[LDA] Pd₃NiSi₈ (palladium nickel silicide) [#65]: volume of the unit cell (24 atoms) = 359.1 Å³
[rigid-ion Morse (force field)] Mg2SiO4 [Fd-3m]: volume of the unit cell = 542.0 Å³, number of atoms in the cell = 56, volume per atom = 9.679 Å³